{"formula": "Ni3PtFeMn", "sg": "P4mm", "xc": "MACE-MPA-0 (machine-learned potential)", "unit cell volume [Å³]": 74.68, "number of atoms in the cell": 6}
{"formula": "Cu2GeS3", "sg": "Imm2", "xc": "MACE-MPA-0 (machine-learned potential)", "unit cell volume (Z = 2) [Å³]": 224.0, "volume per atom [Å³]": 18.67}
{"formula": "MnGe4", "sg": "Im-3m", "xc": "OFR2", "unit cell volume [Å³]": 179.0, "number of formula units Z": 2}
{"formula": "Tl2InCrF6", "sg": "Fm-3m", "xc": "r2SCAN+U", "unit cell volume (Z = 4) [Å³]": 703.2}
{"formula": "AlB2-type HfB2", "sg": "P6/mmm", "xc": "TM", "unit cell volume [Å³]": 29.19, "number of formula units Z": 1, "volume per atom [Å³]": 9.729}
{"formula": "CaVSi2O6", "sg": "C2/c", "xc": "r2SCAN+U+rVV10", "unit cell volume [Å³]": 447.2, "number of atoms in the cell": 40, "volume per atom [Å³]": 11.18}
{"formula": "cubic KBH4", "sg": "F-43m", "xc": "r2SCAN", "unit cell volume [Å³]": 290.4, "number of formula units Z": 4}
{"formula": "AlTaGe", "sg": "Cmcm", "xc": "PBEsol", "unit cell volume (Z = 4) [Å³]": 192.6, "volume per atom [Å³]": 16.05}